First-principles data

Ca11Al14O32 [#5] was studied in r2SCAN (remark: signs depend on the cell's orientation), where its ionic Pockels tensor component r12^ion equals 0.34 pm/V, its ionic Pockels tensor component r61^ion equals 0.34 pm/V, its ionic Pockels tensor component r22^ion equals -0.23 pm/V, its ionic Pockels tensor component r63^ion equals 0.18 pm/V, its ionic Pockels tensor component r52^ion equals 0.13 pm/V and its ionic Pockels tensor component r41^ion equals 0.10 pm/V.